Compound	Symmetry	Functional	Remark	Result
KNi3As2	No. 12	r²SCAN	-	unit-cell volume 423.4 Å³; number of atoms in the cell 24
Al3GaAs2N2	No. 42	GGA-PBEsol	-	volume of the conventional unit cell 506.6 Å³; number of formula units Z 4
In2PAs	No. 115	GGA-PBE	-	unit cell volume (4 atoms) 111.9 Å³
Ca16N8IF7	No. 2	HSE	-	volume of the conventional unit cell (32 atoms) 537.6 Å³; volume per atom 16.80 Å³
Ca3Mg2In2	No. 71	GGA-PBEsol	-	volume of the unit cell (14 atoms) 392.9 Å³; volume per atom 28.07 Å³
HfPtAl	Pnma	GGA-PBE	-	volume of the unit cell (12 atoms) 212.2 Å³
RbNa2P	No. 59	PET-OMAD-S (machine-learned potential)	-	unit-cell volume 235.1 Å³; number of formula units Z 2; volume per atom 29.39 Å³
ZrNbO4	P21	GGA-PBEsol	-	volume of the unit cell (12 atoms) 133.7 Å³
NaLaHf2Se6	No. 38	GGA-PBE	-	unit cell volume (Z = 2) 573.4 Å³
Cu	Fm-3m	r²SCAN	-	volume of the conventional unit cell (4 atoms) 45.95 Å³
Gd2Pd2In	P4/mbm	PBE+U	-	unit cell volume 230.5 Å³; number of atoms in the cell 10
Mo6OsGe	No. 200	r²SCAN	-	unit-cell volume 121.8 Å³; number of atoms in the cell 8; volume per atom 15.23 Å³
K3RbI4	No. 65	GGA-PBEsol	-	cell volume 710.2 Å³; number of formula units Z 2; volume per atom 44.39 Å³
AgInSnSe4	No. 82	SCAN+rVV10	-	volume of the unit cell 388.4 Å³; number of atoms in the cell 14
zinc-blende SnGe	-	PET-OMat-S (machine-learned potential)	-	unit-cell volume (8 atoms) 240.0 Å³
NiMnSb	No. 119	SevenNet-0 (machine-learned potential)	not the ground state	conventional cell volume 103.9 Å³; number of atoms in the cell 6
TaTi2PdSi4	No. 47	MS2	-	volume of the unit cell (8 atoms) 116.7 Å³; volume per atom 14.58 Å³
GeO2	No. 141	GGA-PBE	-	unit cell volume (12 atoms) 133.0 Å³
GaAlP2	No. 122	r²SCAN	-	volume of the conventional unit cell 326.7 Å³; number of formula units Z 4
Zr3TaAl2C2	P3m1	PW91	-	unit-cell volume (Z = 1) 132.2 Å³; volume per atom 16.52 Å³
Ba2Sr8Mg	C2/m	GGA-PBEsol	-	conventional cell volume 1089 Å³; number of formula units Z 2
CdPb4SeTe4	Imm2	HSE	-	volume of the conventional unit cell (Z = 2) 668.8 Å³
KCN	No. 9	r²SCAN	-	unit cell volume 270.4 Å³; number of atoms in the cell 12; volume per atom 22.53 Å³
CdMg3SSe3	No. 160	DFT-LDA	-	unit cell volume (hexagonal axes) 599.1 Å³; number of atoms in the cell 24